First-principles data

At the r2SCAN meta-GGA level, orthorhombic V2MnGe (space group Ama2, #40) shows a magnetisation μ0M of 0.19 T and a spin polarization of the density of states at the Fermi level of 20 %.
According to r2SCAN meta-GGA, MgZr3Fe8 (space group R3m) has a magnetisation μ0M of 0.96 T and a spin polarization of the density of states at the Fermi level of -8 %.